Crystal, Space group, System, Functional, Remark, Result, experimental value
monoclinic Ga2O3, -, -, G0W0 from r²SCAN (with r²SCAN's spin-orbit coupling added), -, "computed lowest direct energy gap at the G0W0 level including spin–orbit interaction 4.94 eV; computed ΔEg (direct minus fundamental, SOC-corrected G0W0) 0.09 eV", -
SrMnCl4, "P2/m, monoclinic", on the lattice of CaMnCl4, rev-vdW-DF2, -, shear modulus (VRH average) 11.31 GPa; polycrystalline Young's modulus (Hill) 29.86 GPa; largest single-site spin moment (m_max) 4.418 μB; ν (Hill average) 0.321, -
rock-salt ZnO, "Fm-3m, cubic", +1.8% shear strain between [110] and [001], HSE06+BSE, -, refractive index at 589 nm including excitonic effects 2.229, unstrained ZnO (P63mc): refractive index 2.008 (298 K)
LiMnO4, "Cmcm, orthorhombic", -, DFT (r2SCAN), -, Pugh ratio (K/G) 1.41; longitudinal sound velocity 4.64 km/s; shear wave velocity 2.80 km/s; average sound velocity 3.10 km/s; Debye temperature (ΘD) 404 K; amorphous limit of the lattice thermal conductivity 1.1 W/m-K, -
B1 BaSe, -, "point defect Se_i, in the growth that favours it most", r²SCAN+rVV10 with HSE06 band edges, -, defect formation energy at the valence band maximum (q = +2) 0.64 eV; defect formation energy at the valence band maximum (q = +1) 1.03 eV; defect formation energy at the valence band maximum (q = 0) 1.46 eV; defect formation energy at the valence band maximum (q = -2) 6.58 eV, -
NiMn5O4(BO3)2, Pmc21, -, r²SCAN+U, -, mean atoms-in-molecules (AIM) basin volume for Ni 8.9 Å3; mean atoms-in-molecules (AIM) basin volume for Mn 8.9 Å3; mean atoms-in-molecules (AIM) basin volume for B 1.6 Å3; mean atoms-in-molecules (AIM) basin volume for O 12.6 Å3, -
(100) Ga4AlSb5 surface, "I-4, tetragonal", 19.4 Å film, DFT-PBEsol, -, γ_surf 0.70 J/m2, -
Li2GaAlSe4, "I-4, tetragonal", -, r²SCAN shifted to the HSE06 gap, -, static index of refraction (electronic only) 2.24; electronic dielectric constant 5.03; refractive index at 589 nm 2.35; long-wavelength Δn 0.014; birefringence Δn at 589 nm 0.025; Abbe number Vd 16, -
Ba2InMoO6, "I4/mmm, tetragonal", -, r²SCAN+U, -, mean atoms-in-molecules (AIM) basin volume for Ba 21.9 Å3; mean atoms-in-molecules (AIM) basin volume for In 11.0 Å3; mean atoms-in-molecules (AIM) basin volume for Mo 9.2 Å3; mean atoms-in-molecules (AIM) basin volume for O 12.9 Å3, -
(331) HfRuTe surface, "F-43m, cubic", -, r²SCAN+rVV10, may be polar, γ_surf 1.85 J/m2, -
Rh2NiSn, I4/mmm, -, DFT (r2SCAN), -, "ε″ (interband, 3 eV) 13; ε″ (interband, 5 eV) 6.1", -
LaAg2BiO2S2, P4mm, -, r²SCAN shifted to the HSE06 gap, -, computed absorption edge offset above Eg 0.12 eV; optical absorption edge at 10 μm⁻¹ (direct transitions only) 2.94 eV; 589 nm absorption coefficient due to k-conserving transitions 3.9 per μm; ideal solar conversion efficiency of a 0.5 micron thick PV cell without phonon-assisted absorption 26.1 %, -
(110) Cd2OTe surface, "I-42d, tetragonal", 8.2 Å film, r²SCAN+rVV10, -, surface ionization potential 5.41 eV, -
Ca3PbSe4, "Pmmm, orthorhombic", -, r²SCAN+SOC, -, atomic volume 27.1 Å³ per atom, -
BaBi3Fe3TiO12, "R3, rhombohedral", -, hybrid DFT (HSE06), -, electronic dielectric constant 5.81; optical index n 2.41; birefringence 0.132; below-bandgap Fresnel reflectance 0.171; electronic polarizability 37.4 Å³ per formula unit, -
CoGe2, "Cmce, orthorhombic", -, r²SCAN+rVV10, -, atomic volume 14.0 Å³ per atom, -